First-principles data

compound; symmetry; functional; result
In3Al3AsP5; Cm; GGA-PBEsol; "volume of the unit cell 556.2 Å³; number of formula units Z 2; volume per atom 23.18 Å³"
Ba2Mg15Al2; #166; r²SCAN+rVV10; "volume of the unit cell (hexagonal axes) 1439 Å³; number of atoms in the cell 57"
BiGaO2(CO3); #57; r²SCAN+rVV10; "volume of the unit cell 393.3 Å³; number of formula units Z 4"
CdSnO2; #74; MACE-MPA-0+D3(BJ) (machine-learned potential); volume of the unit cell (16 atoms) 274.2 Å³
YIr2Pt5Al4; #139; r²SCAN; volume of the unit cell (24 atoms) 360.7 Å³
Mg3F2Br4; #139; MACE-MPA-0 (machine-learned potential); "volume of the unit cell 468.2 Å³; number of formula units Z 2; volume per atom 26.01 Å³"
Ba2CoAgAs2; #25; MACE-MPA-0 (machine-learned potential); "volume of the unit cell 161.0 Å³; number of formula units Z 1"
Al2GeSe; #122; GGA-PBEsol; "volume of the unit cell 380.2 Å³; number of atoms in the cell 16"
CrB-type YCo; -; SevenNet-l3i5 (machine-learned potential); volume of the unit cell (Z = 4) 161.4 Å³
GaAl3N4; #215; PET-MAD-S 1.6 (machine-learned potential); "volume of the unit cell 85.40 Å³; number of atoms in the cell 8"
ZrRu2Sn; #225; r²SCAN; volume of the unit cell (Z = 4) 266.4 Å³
SnCa2ZnHf4O12; #71; GGA-PBEsol; "volume of the unit cell (40 atoms) 500.7 Å³; volume per atom 12.52 Å³"